Compound & Symmetry & Theory & Result \\
\hline
Au14GaGe & Amm2 & r²SCAN & ⟨q$_{Bader}$⟩(Au) -0.08 e; ⟨q$_{Bader}$⟩(Ga) 0.65 e; ⟨q$_{Bader}$⟩(Ge) 0.41 e \\
Bi$_{2}$MgO$_{4}$ & P4$_{2}$/mbc, No. 135 & r²SCAN & ⟨q$_{Bader}$⟩(Bi) 1.78 e; ⟨q$_{Bader}$⟩(Mg) 1.76 e; ⟨q$_{Bader}$⟩(O) -1.33 e \\
CsTlTcF$_{6}$ & P4$_{2}$nm, No. 102 & r²SCAN & ⟨q$_{Bader}$⟩(Cs) 0.94 e; ⟨q$_{Bader}$⟩(Tl) 0.92 e; ⟨q$_{Bader}$⟩(Tc) 2.42 e; ⟨q$_{Bader}$⟩(F) -0.71 e \\
Zn8Ga6Al & R-3 & r²SCAN & ⟨q$_{Bader}$⟩(Zn) -0.08 e; ⟨q$_{Bader}$⟩(Ga) -0.05 e; ⟨q$_{Bader}$⟩(Al) 0.93 e \\
KSr2IrH8 & P-3m1 & r²SCAN & ⟨q$_{Bader}$⟩(K) 0.78 e; ⟨q$_{Bader}$⟩(Sr) 1.55 e; ⟨q$_{Bader}$⟩(Ir) -0.04 e; ⟨q$_{Bader}$⟩(H) -0.48 e \\
BaSb$_{2}$ & P2$_{1}$/m, No. 11 & r²SCAN+rVV10 & ⟨q$_{Bader}$⟩(Ba) 1.26 e; ⟨q$_{Bader}$⟩(Sb) -0.63 e \\
Ba$_{6}$Hf$_{5}$S$_{16}$ & I4/mmm, No. 139 & r²SCAN+rVV10 & ⟨q$_{Bader}$⟩(Ba) 1.55 e; ⟨q$_{Bader}$⟩(Hf) 2.25 e; ⟨q$_{Bader}$⟩(S) -1.29 e \\
CaMn2C2 & I4/mmm & r²SCAN & ⟨q$_{Bader}$⟩(Ca) 1.44 e; ⟨q$_{Bader}$⟩(Mn) 0.81 e; ⟨q$_{Bader}$⟩(C) -1.53 e \\
Y$_{2}$PdPt$_{9}$ & P4/mmm, No. 123 & r²SCAN & ⟨q$_{Bader}$⟩(Y) 1.80 e; ⟨q$_{Bader}$⟩(Pd) 0.17 e; ⟨q$_{Bader}$⟩(Pt) -0.42 e \\
Sc$_{12}$Ni$_{6}$Cu & Im$\bar{3}$, No. 204 & r²SCAN & ⟨q$_{Bader}$⟩(Sc) 1.23 e; ⟨q$_{Bader}$⟩(Ni) -1.89 e; ⟨q$_{Bader}$⟩(Cu) -2.55 e \\
Ni$_{2}$CoS$_{4}$ & Imma, No. 74 & r²SCAN & ⟨q$_{Bader}$⟩(Ni) 0.63 e; ⟨q$_{Bader}$⟩(Co) 0.77 e; ⟨q$_{Bader}$⟩(S) -0.51 e \\
C$_{14}$H$_{10}$ & P2$_{1}$, No. 4 & r²SCAN+rVV10 & ⟨q$_{Bader}$⟩(C) -0.04 e; ⟨q$_{Bader}$⟩(H) 0.05 e \\
RaIn2I8 & C2/m & r²SCAN+rVV10 & ⟨q$_{Bader}$⟩(Ra) 1.59 e; ⟨q$_{Bader}$⟩(In) 1.16 e; ⟨q$_{Bader}$⟩(I) -0.49 e \\
Mg$_{5}$In$_{2}$Ga$_{5}$ & C2/m, No. 12 & r²SCAN & ⟨q$_{Bader}$⟩(Mg) 1.48 e; ⟨q$_{Bader}$⟩(In) -1.34 e; ⟨q$_{Bader}$⟩(Ga) -0.95 e \\
La3CuGeSe7 & P63 & r²SCAN+rVV10 & ⟨q$_{Bader}$⟩(La) 1.85 e; ⟨q$_{Bader}$⟩(Cu) 0.29 e; ⟨q$_{Bader}$⟩(Ge) 1.04 e; ⟨q$_{Bader}$⟩(Se) -0.98 e \\
LaPd$_{10}$Pt$_{2}$ & Fmmm, No. 69 & r²SCAN & ⟨q$_{Bader}$⟩(La) 1.76 e; ⟨q$_{Bader}$⟩(Pd) -0.11 e; ⟨q$_{Bader}$⟩(Pt) -0.31 e \\
thallium palladium uranium sulfide Tl₂Pd₂US₄ & C2/m & r²SCAN & ⟨q$_{Bader}$⟩(Tl) 0.59 e; ⟨q$_{Bader}$⟩(Pd) 0.10 e; ⟨q$_{Bader}$⟩(U) 2.09 e; ⟨q$_{Bader}$⟩(S) -0.87 e \\
Y$_{3}$CuAl$_{5}$ & P$\bar{6}$2m, No. 189 & r²SCAN & ⟨q$_{Bader}$⟩(Y) 1.48 e; ⟨q$_{Bader}$⟩(Cu) -1.62 e; ⟨q$_{Bader}$⟩(Al) -0.57 e \\
LiSc2TaO6 & R3 & r²SCAN & ⟨q$_{Bader}$⟩(Li) 0.91 e; ⟨q$_{Bader}$⟩(Sc) 2.12 e; ⟨q$_{Bader}$⟩(Ta) 2.96 e; ⟨q$_{Bader}$⟩(O) -1.35 e \\
KMnZrSe$_{3}$ & Cmcm, No. 63 & r²SCAN+rVV10 & ⟨q$_{Bader}$⟩(K) 0.82 e; ⟨q$_{Bader}$⟩(Mn) 0.91 e; ⟨q$_{Bader}$⟩(Zr) 1.86 e; ⟨q$_{Bader}$⟩(Se) -1.20 e \\
Cr6NiIr5 & Immm & r²SCAN & ⟨q$_{Bader}$⟩(Cr) 0.90 e; ⟨q$_{Bader}$⟩(Ni) -0.31 e; ⟨q$_{Bader}$⟩(Ir) -1.02 e \\
TaCr$_{4}$Al & F$\bar{4}$3m, No. 216 & r²SCAN & ⟨q$_{Bader}$⟩(Ta) 0.56 e; ⟨q$_{Bader}$⟩(Cr) -0.41 e; ⟨q$_{Bader}$⟩(Al) 1.09 e \\
C15H10BrHgI2N3O & P21/m & r²SCAN+rVV10 & ⟨q$_{Bader}$⟩(Br) -0.11 e \\
KCuF$_{6}$ & C2/m, No. 12 & r²SCAN & ⟨q$_{Bader}$⟩(K) 0.93 e; ⟨q$_{Bader}$⟩(Cu) 1.91 e; ⟨q$_{Bader}$⟩(F) -0.47 e \\
MnSnTe$_{2}$ & R$\bar{3}$m, No. 166 & r²SCAN+rVV10 & ⟨q$_{Bader}$⟩(Mn) 0.99 e; ⟨q$_{Bader}$⟩(Sn) 0.72 e; ⟨q$_{Bader}$⟩(Te) -0.85 e \\
Sr$_{2}$SnTe$_{2}$S$_{2}$ & P2$_{1}$/m, No. 11 & r²SCAN+rVV10 & ⟨q$_{Bader}$⟩(Sr) 1.55 e; ⟨q$_{Bader}$⟩(Sn) 1.09 e; ⟨q$_{Bader}$⟩(Te) -0.87 e; ⟨q$_{Bader}$⟩(S) -1.22 e \\
Y3ZnAl3Ge2 & P-62m & r²SCAN & ⟨q$_{Bader}$⟩(Y) 1.54 e; ⟨q$_{Bader}$⟩(Zn) -1.43 e; ⟨q$_{Bader}$⟩(Al) 0.37 e; ⟨q$_{Bader}$⟩(Ge) -2.16 e \\
In$_{5}$Se$_{5}$Cl & P2$_{1}$/m, No. 11 & r²SCAN+rVV10 & ⟨q$_{Bader}$⟩(In) 0.99 e; ⟨q$_{Bader}$⟩(Se) -0.84 e; ⟨q$_{Bader}$⟩(Cl) -0.73 e \\
Zr$_{2}$NiSiP & P6$_{3}$/mmc, No. 194 & r²SCAN & ⟨q$_{Bader}$⟩(Zr) 1.70 e; ⟨q$_{Bader}$⟩(Ni) -1.07 e; ⟨q$_{Bader}$⟩(Si) -0.60 e; ⟨q$_{Bader}$⟩(P) -1.74 e \\
BiTe$_{2}$Br$_{4}$ & P$\bar{1}$, No. 2 & r²SCAN+rVV10 & ⟨q$_{Bader}$⟩(Bi) 1.49 e; ⟨q$_{Bader}$⟩(Te) 0.34 e; ⟨q$_{Bader}$⟩(Br) -0.54 e \\
Ta & P-421m & r²SCAN & ⟨q$_{Bader}$⟩(Ta) 0.00 e \\
ZnScInTe$_{3}$ & Cmcm, No. 63 & r²SCAN+rVV10 & ⟨q$_{Bader}$⟩(Zn) 0.49 e; ⟨q$_{Bader}$⟩(Sc) 1.69 e; ⟨q$_{Bader}$⟩(In) 0.60 e; ⟨q$_{Bader}$⟩(Te) -0.92 e \\